Pd$_2$AlCu in Pmmm, superlattice with 3/3 periodicity
functional: DFT (PBEsol)
enthalpy of formation: -0.58 eV atom⁻¹

LiLaPtSn in F-43m
functional: rMS-RPBEl
calculated band gap: 0.77 eV